Computed values

Task: estimate the PBEsol+DMFT result for YTi5Al4 [P4/mmm] (same cell size and shape as YSc5Al4).
Answer: Sommerfeld constant 83.89 mJ/(mol K²)